Calculated properties

RaZrSe3 (space group P63/mmc) | HSE06 with spin-orbit coupling | E$_{g}$ (HSE06+SOC): 0.00 eV | E$_{inv}$ (HSE06, negative for inverted bands): 0.01 eV